Simulation summary

compound; space group; system; functional; remark; result
ScMnTlF6; P312, trigonal; -; r2SCAN+SOC; -; spin magnetization 0.37 T
Mo5NbTi; Fmm2, orthorhombic; [010] axis strained uniaxially by +1%; r2SCAN meta-GGA; -; "longest center-to-vertex distance in the Ti coordination polyhedron 3.305 Å; mean transverse strain ε_trans -0.315 %"
SnScH; P-6m2, hexagonal; -; r2SCAN meta-GGA; -; "Bader volume averaged over Sc sites 11.3 Å^3; Bader volume averaged over Sn sites 30.2 Å^3; Bader volume averaged over H sites 7.3 Å^3"
SnCdSbP; I2_12_12_1, orthorhombic; -; r2SCAN+rVV10; -; "ρ 5.40 g/cm^3; E_compound − E_competing phases 44 meV atom⁻¹; cohesive energy 2.85 eV atom⁻¹"
PdGe/Cd2SeTe(110) contact; -; -; r2SCAN meta-GGA; -; energy per unit interface area 0.62 J m-2
Co2Sc5; C2/c, monoclinic; -; PBEsol+DMFT at 600 K with a fixed double counting, paramagnetic; -; "energy gap from paramagnetic DMFT 0.0 eV; DMFT quasiparticle mass enhancement m*/mb 1.04; DMFT electronic specific heat coefficient per formula unit 22.8 mJ/(mol K²); maximum DMFT instantaneous local moment √⟨m_z²⟩ 1.38 Bohr magnetons; largest long-lived local moment along one axis in paramagnetic DMFT 0.05 Bohr magnetons"
In2Ni4Ca3; C2/m, monoclinic; -; r2SCAN meta-GGA; metallic, and in good metals electrons carry most of the heat; "K/μ 2.83; vl 4.31 km/s; shear-wave speed cs 2.11 km/s; average sound speed v_avg 2.37 km/s; Debye temperature θD 259 K; minimal lattice thermal conductivity (k_min) 0.64 W/m-K"
Fe2CsBr8; C2/m, monoclinic; -; HSE06 hybrid DFT; -; "maximum absolute site-projected moment within Fe spheres 3.87 Bohr magnetons; maximum absolute site-projected moment within Br spheres 0.15 Bohr magnetons"